| Formula | Symmetry | Functional | Result |
|---|---|---|---|
| ZrCoPdIn | F-43m | r2SCAN meta-GGA | mean Bader charge (Zr) 1.56 e; mean Bader charge (Co) -0.48 e; mean Bader charge (Pd) -1.18 e; mean Bader charge (In) 0.11 e |
| yttrium rhodium silicide Y3Rh5Si2 | P4/mbm, #127 | r2SCAN meta-GGA | mean Bader charge (Y) 1.70 e; mean Bader charge (Rh) -1.25 e; mean Bader charge (Si) 0.58 e |
| tantalum platinum telluride Ta2PtTe6 | C2/m, #12 | r²SCAN+rVV10 | mean Bader charge (Pt) -0.43 e; mean Bader charge (Ta) 1.17 e; mean Bader charge (Te) -0.32 e |
| KMo2O2Cl7 | C2/c, #15 | r²SCAN+U+rVV10 | mean Bader charge (K) 0.88 e; mean Bader charge (Mo) 2.26 e; mean Bader charge (O) -0.75 e; mean Bader charge (Cl) -0.56 e |
| Fe2NiPt6 intermetallic | Fmmm, #69 | r2SCAN meta-GGA | mean Bader charge (Fe) 0.97 e; mean Bader charge (Ni) 0.35 e; mean Bader charge (Pt) -0.38 e |
| calcium palladium tin phosphide Ca3Pd4Sn2P2 | P-3m1, #164 | r2SCAN meta-GGA | mean Bader charge (Ca) 1.40 e; mean Bader charge (Pd) -0.71 e; mean Bader charge (Sn) 0.31 e; mean Bader charge (P) -0.98 e |
| ordered LaPt2Ge0.5Si1.5 | P-4m2, #115 | r2SCAN meta-GGA | mean Bader charge (La) 1.64 e; mean Bader charge (Pt) -1.41 e; mean Bader charge (Ge) 0.32 e; mean Bader charge (Si) 0.69 e |
| SrBiCoRuO6 | Pc, #7 | r²SCAN+U | mean Bader charge (Sr) 1.64 e; mean Bader charge (Bi) 1.97 e; mean Bader charge (Co) 1.45 e; mean Bader charge (Ru) 2.06 e; mean Bader charge (O) -1.18 e |